[MACE-MPA-0 (machine-learned potential)] Mg2Cd4HgSe7 [R3m], neutral Hg-on-Mg antisite (site 2 of 2), 42-atom cell, from the pure elements: formation energy = 2.07 eV
[MACE-MPA-0 (machine-learned potential)] Zr3S [P1], neutral S interstitial, 32-atom cell, S-rich: formation energy = -0.64 eV
[SevenNet-0 (machine-learned potential)] HfZr2Cr2N5 [C2/m], neutral Zr vacancy, 30-atom cell, from the pure elements: formation energy = 2.60 eV
[r2SCAN] titanium copper phosphide TiCu2P [I41/amd], neutral missing copper atom (V_{Cu}), site 8e at 0 0.25 0.28, Cu-rich: formation energy = 0.58 eV
[PBEsol] magnesium nickel oxide MgNi2O4 [C2/m], neutral fluorine at an interstitial site (F_{i}), 28-atom cell, from the pure elements: formation energy = -1.50 eV
[HSE06] gallium aluminum antimonide Ga6AlSb7 [R3], neutral antisite aluminum on the gallium sublattice (Al_{Ga}) (site 2 of 2), 28-atom cell, from the pure elements (remark: doubtful: it includes the strain energy of another functional's geometry): formation energy = -0.06 eV
[HSE06] yttrium rhodium telluride Y6RhTe2 [P31m], neutral antisite yttrium on the tellurium sublattice (Y_{Te}), 27-atom cell, from the pure elements (remark: doubtful: it includes the strain energy of another functional's geometry): formation energy = 3.89 eV
[PBEsol] Cs2ZrCl6 [Fm-3m], neutral Cs vacancy, 36-atom cell, from the pure elements: formation energy = 5.64 eV
[r2SCAN] iridium copper boride IrCuB [Fdd2], neutral missing copper atom (V_{Cu}), Cu-rich: formation energy = 0.72 eV
[SOGGA11] intermetallic RbBaHgBi [F-43m], neutral antisite mercury on the barium sublattice (Hg_{Ba}), 32-atom cell, from the pure elements: formation energy = 2.67 eV
[HSE06] Ga2TeS, neutral missing sulfur atom (V_{S}) in a sheet, 32-atom cell, from the pure elements (remark: doubtful: it includes the strain energy of another functional's geometry): formation energy = 2.98 eV
[r2SCAN] LaPd2In [P63/mmc], neutral Pd vacancy, Pd-rich: formation energy = 1.40 eV